First-principles data

Q: What does r²SCAN give for Y2Fe2C3 in C2/m?
A: The weight gain in the first step of aluminum uptake is 3.3 %.